Computed values

In₂S₂Se (space group R3̄m)
functional: r2SCAN+D3(BJ)
unit cell volume (hexagonal axes, Z = 3): 349.9 Å³